Crystal	Symmetry	Case	Functional	Remark	Result	expt.
VMoRu(100) surface	P4/nmm, #129	7.5 Å film	PBEsol	-	DOS within ~0.2 eV of EF 0.972 states/eV per atom	-
LiMgSeI	R3m	-	HSE06	-	calculated min. direct gap 4.03 eV; calculated SOC-corrected band gap 3.83 eV; calculated minimum vertical band gap in the presence of SOC 3.83 eV	-
Nb4VS8	P63/mmc, #194	-	r2SCAN	-	magnetic moment at the V site 1.77 μB	-
indium(III) formate (C3H3InO6)	P63, #173	O monovacancy, site 6c at 0.15 0.54 0.93	r²SCAN+rVV10 with HSE06 band edges	further charges may be stable	transition level (0/2+) above Ev 2.40 eV; transition level (0/2+) below Ec 4.40 eV	-
Ca2Pt6Si3	P-62m, #189	-	r2SCAN	-	number of electrons in occupied 5d states per Pt atom 9.1; occupied Pt 5d band center relative to the Fermi level -3.61 eV; number of electrons in occupied 3p states per Si atom 2.9; occupied Si 3p band center relative to the Fermi level -4.24 eV	-
Ca2AgRuO6	R3, #146	-	r2SCAN	-	nearest-neighbour Ru–O distance 1.88 angstrom; nearest-neighbour Ag–O distance 2.15 angstrom; nearest-neighbour Ca–O distance 2.27 angstrom	-
Hf3Fe4Al	R-3m, #166	-	r2SCAN	-	formation energy -0.14 eV atom⁻¹	-
dinickel boride (Ni2B)	I4/mcm, #140	-	r2SCAN	-	formation energy -0.29 eV atom⁻¹	formation enthalpy -63.8 kJ/mol (tetragonal, 298 K)
Zr6RhTe2	P-62m, #189	-	r2SCAN	-	avg. Im ε_inter for λ from 800 to 2500 nm 40	-
InxGa1−xSb (x = 0.6875)–InxGa1−xSb (x = 0.9375) heterointerface, strained to In0.9375Ga0.0625Sb (001)	-	-	HSE06 with spin–orbit coupling	a layer has next to no gap	conduction-band offset (second layer minus the first layer) 0.071 eV; valence-band offset (first layer minus the second layer) 0.070 eV; calculated band gap Eg of the first layer -0.077 eV; calculated band gap Eg of the second layer 0.063 eV	-
Ag3ReBr7	Cm, #8	-	HSE06	-	calculated VBM–CBM gap 2.27 eV	-
In/ZnSe(110)	-	-	r²SCAN with HSE06 band edges	this method failed a lab check: a barrier's change between two contacts on one III–V crystal; this method failed a lab check: a barrier's change between two nitrides or other such compounds on Si or Ge	barrier height ΦBn 0.421 eV; barrier height ΦBp 1.87 eV	In on ZnSe: Schottky barrier for electrons 0.91 eV (300 K)
hafnium aluminum oxynitride glass (Hf0.59Al0.41O0.788N0.671)	-	-	r²SCAN+rVV10	a learned potential made the glass	mass density 7.64 g cm⁻³	-
Ni2IrCu2Zn2	C2/m, #12	-	r2SCAN	-	electric field gradient Vzz at Ni 2.66 ×10²¹ V/m²; asymmetry parameter η of the Ni EFG tensor 0.34; absolute value of the nuclear quadrupole coupling constant of nickel 10.4 MHz; highest NQR transition frequency for Ni 5.30 MHz; electric field gradient Vzz at Cu -2.39 ×10²¹ V/m²; asymmetry parameter η of the Cu EFG tensor 0.25	-
Au2Si	Fm-3m, #225	-	TM	-	DOS within ~0.2 eV of EF 0.360 states/eV per atom; mean Fermi velocity ⟨vF⟩ 11.71 10⁵ m/s	-
MoMn3	Cmcm	-	PBEsol	-	calculated VBM–CBM gap 0.00 eV	-
silicon(IV) sulfide (SiS2)	P42/nmc, #137	-	LDA	-	G_VRH 22.44 GPa; Young's modulus (Voigt–Reuss–Hill average) 56.94 GPa; elastic stiffness coefficient c11 194.7 GPa; elastic stiffness coefficient c12 -6.64 GPa; elastic stiffness coefficient c13 13.32 GPa	-
YRhTe	F-43m, #216	-	r2SCAN	-	average on-site force constant of Y 142 N/m; average on-site force constant of Rh 96 N/m; average on-site force constant of Te 129 N/m	-
Mg3HgS4	Pmn21, #31	Co dopant on a Mg site, site 2a at 0 0.17 0	r²SCAN with HSE06 band edges	-	ZPL of the conduction-band-to-defect transition (initial charge state +1) 2.47 eV; dFC (electron capture, initial charge state +1) 0.38 eV; average phonon energy ⟨ħω⟩ for electron trapping at a defect of charge +1 35 meV; HR factor S, lower limit (e⁻ capture, charge state +1) 10.7; classical energy barrier to non-radiative electron capture by the defect in charge state +1 2.89 eV; luminescence band maximum for radiative capture of an electron by the defect with charge +1 2.09 eV	-
YGe(001) [Cmcm] on SrBi2Ta2O9(100) [Cmc21]	-	-	r²SCAN+rVV10	-	shortest interatomic distance across the interface 2.08 angstrom; potential step due to the interface dipole -2.24 eV	-
MoCoPt6	C2/m, #12	-	r2SCAN	-	number of electrons in occupied 4d states per Mo atom 5.1; occupied Mo 4d band center relative to the Fermi level -3.40 eV; number of electrons in occupied 3d states per Co atom 7.5; occupied Co 3d band center relative to the Fermi level -2.72 eV; number of electrons in occupied 5d states per Pt atom 8.9; occupied Pt 5d band center relative to the Fermi level -3.68 eV	-
RhSbS	P213	-	r²SCAN with spin–orbit coupling	The undoped crystal's own electrons and holes change the coefficient by 10 μV/K or more up to 10¹⁸ per cm³ at 900 K, and the second set's often at heavier doping and lower temperature too. Those values hang on the gap, and on giving electrons and holes the same relaxation time. r2SCAN usually makes a gap too narrow. HSE06 gives these bands a gap of 1.43 eV	Seebeck coefficient S of the undoped material at 600 K 543 μV K⁻¹; Seebeck coefficient S of the undoped material at 900 K 294 μV K⁻¹	-
2H-tungsten telluride	-	F dopant on a Te site	r²SCAN+rVV10 with HSE06 band edges	-	donor level (0/+) above Ev 0.71 eV; donor level (0/+) below Ec 0.53 eV	-
Ba2EuNpO6	P21/c, #14	-	HSE06	-	calculated VBM–CBM gap 1.36 eV	-
CeRhAs	Pnma, #62	-	r2SCAN	-	energy above the convex hull 0.0 meV/atom; atomisation energy per atom 5.35 eV atom⁻¹; ρ 8.69 g cm⁻³	-
CeAgNSe	P4/nmm, #129	-	r2SCAN	-	hole eff. mass (ab plane) 0.49 mₑ; hole effective mass along c 0.65 mₑ	-
tetragonal YOF	P4/nmm	V on Y's site	r²SCAN, against HSE06's band edges	-	EC − ED 4.04 eV; acceptor ionization energy 4.29 eV; ionisation energy of the defect's deepest level with respect to the closer band edge 2.60 eV	-
monoclinic hafnium dioxide	-	Y dopant on a Hf site paired with a Sr dopant on a Hf site	PBE0	the host may rearrange around Sr_Hf–Y_Hf(-1)	transition level (3−/−) above Ev 2.00 eV	-
Ti3C2Ga	P63/mmc	-	PET-OMAD-S (machine-learned potential)	-	bulk modulus 157 GPa	-
La2Pt4ZnAg3	C222, #21	-1% biaxial strain in the (100) plane	PBEsol	-	lowest zone-center optical phonon frequency (negative if imaginary) 35.42 cm-1	-
ZrW3Si2	Fmm2, #42	-	AM05	-	DOS within ~0.2 eV of EF 0.775 states/eV per atom	-
Nb2GeC MAX phase	P63/mmc	-	r2SCAN	-	elastic shear modulus 108 GPa; modulus of elasticity 276 GPa; lateral contraction ratio ν 0.28; ρ 7.82 g cm⁻³; B 206 GPa; universal anisotropy 0.88	density 7.7 g/cm³ (theoretical density from lattice parameters)